First-principles data

Q: What does r²SCAN+rVV10 give for SnBr₂ (Pnma)?
A: The atomic volume is 31.2 Å^3/atom.